First-principles data

Q: What does r2SCAN give for HfRuRh2In2 (space group Cmmm)?
A: The E_f is -0.66 eV atom⁻¹.